At the r2SCAN+U level, CaMoF5 (C2/c) shows a modulus of rigidity (G) of 27.0 GPa, an elastic modulus of 72.2 GPa, a Poisson's ratio ν of 0.34, a theoretical density of 3.45 g/cm3, a hydrostatic bulk modulus of 73.9 GPa and a universal anisotropic index of 8.1. According to r2SCAN, orthorhombic Zn₂PtSc₂ (Cmmm) has a calculated SOC-corrected band gap of 0.00 eV. At the r2SCAN+U+rVV10 shifted to the HSE06 gap level, monoclinic Al₂MnI₈ (C2/m) shows a RI (long-wavelength limit) of 2.04, an ε_inf of 4.15, an optical constant n at 589 nm of 2.11, a Δn (long-wavelength limit) of 0.074, a 589 nm birefringence of 0.088 and an Abbe's number of 20. According to r2SCAN, cubic Al₂Ni₆Gd₃ (Im3̄m) has a bare Drude plasma energy of 2.28 eV, an energy of the lowest plasmon mode of 14.01 eV, a plasmonic FOM (−Re ε/Im ε) at 633 nm of 0.31, an opaque-surface solar absorptance α_sol of 40 %, a visible light transmittance of a 10 nm film of 22 % and a mean interband ε″ (800–2500 nm) of 44. According to r2SCAN, tetragonal PtCo₂Sc₅ (I4/mcm) has a magnetic polarization J of 0.013 T and a DOS spin polarization at EF of 15 %. At the r2SCAN+rVV10 level, C4H10Cl4MoO2 (Cc) shows a width of the fully spin-polarized energy window below the VBM of 1.85 eV and an energy separation between the spin-up and spin-down conduction band minima of 0.87 eV. According to PBEsol, the (10-10) surface of Sc3IrGa2Al3 (P-62m) (23.0 Å film) has an electron work function of 3.68 eV. According to HSE06, Ga2Al4N5As (Cm) has an atomic volume of 12.3 Å^3/atom.